Cs3PO2S2 in Imm2 | DFT-PBEsol | volume of the unit cell (16 atoms) 471.2 Å³
In2BaSbP in P63mc | DFT-PBE | volume of the unit cell (10 atoms) 330.6 Å³
NaMnB2O5 in C2/c | r²SCAN+U | volume of the unit cell (36 atoms) 377.6 Å³
ordered In0.2Ga0.8As0.2Sb0.8 in R3m | PET-MAD-S 1.6 (machine-learned potential) | volume of the unit cell (hexagonal axes, 30 atoms) 866.1 Å³ | volume per atom 28.87 Å³